First-principles data

When the cadmium zinc selenide CdZn₃Se₄ (space group P3m1, No. 156) is calculated with MACE-MPA-0 (machine-learned potential), the conventional cell volume is 202.1 Å³ and the number of formula units Z is 1.
We ran DFT (PBEsol) on the Mo-Al compound MoAl (space group Cm, No. 8) and found that its volume of the unit cell is 180.5 Å³ and its number of atoms in the cell is 12.
We ran rev-vdW-DF2 on the mercury selenide HgSe (space group R3m, No. 160) and found that its volume of the conventional unit cell (hexagonal axes, Z = 9) is 553.1 Å³.
When the titanium germanide TiGe (space group P3̄m1, No. 164) is calculated with DFT (PBEsol), the volume of the conventional unit cell (8 atoms) is 158.7 Å³.
We ran Buckingham (force field) on the titanium oxide TiO₂ (space group Pnma, No. 62) (remark: doubtful: it relaxed to a cell whose proportions differ from the given one's by over 8%) and found that its volume of the unit cell is 206.5 Å³, its number of atoms in the cell is 12 and its volume per atom is 17.21 Å³.
When GeMo₂N₄ (space group Amm2, No. 38) is calculated with DFT (r2SCAN), the volume of the unit cell is 636.2 Å³ and the number of atoms in the cell is 56.
We ran DFT (r2SCAN) on the calcium yttrium hafnium nitride CaYHf₂N₄ (space group R3̄m, No. 166) and found that its conventional cell volume (hexagonal axes) is 310.3 Å³ and its number of formula units Z is 3.
When the strontium titanium ruthenium oxide Sr₂TiRuO₆ (space group P4/mmm, No. 123) is calculated with DFT (PBE), the volume of the unit cell (10 atoms) is 122.8 Å³.
When Sc2Ni3Sn2 (space group Cm) is calculated with DFT (PBEsol), the unit cell volume (14 atoms) is 229.6 Å³.
We ran PET-MAD-S 1.6 (machine-learned potential) on the Nb-Rh-Zn compound NbRh₂Zn (space group I4/mmm, No. 139) (remark: doubtful: it relaxed to a cell whose proportions differ from the given one's by over 8%) and found that its unit-cell volume is 117.6 Å³ and its number of atoms in the cell is 8.
We ran r2SCAN+D3(BJ)-ATM on cubic NaMgF₃ and found that its cell volume V is 58.22 Å³ and its number of atoms in the cell is 5.
We ran MS2 on the Zr-Hf-Ag compound ZrHfAg (space group P4/nmm, No. 129) and found that its unit cell volume is 121.8 Å³ and its number of formula units Z is 2.
We ran PET-OMat-S+D3(BJ) (machine-learned potential) on Ga₄Se₄TeS (space group Pmm2, No. 25) and found that its unit cell volume is 551.0 Å³ and its number of formula units Z is 2.
When zinc-blende ZnPo is calculated with optB88-vdW, the unit cell volume is 266.5 Å³ and the number of formula units Z is 4.
We ran DFT (PBE) on the Zr-Fe-Ir compound ZrFe₂Ir₅ (space group I4/mmm, No. 139) and found that its cell volume is 232.2 Å³ and its number of formula units Z is 2.
When W3B2 (space group P4/mbm) is calculated with DFT (r2SCAN), the cell volume (10 atoms) is 114.8 Å³ and the volume per atom is 11.48 Å³.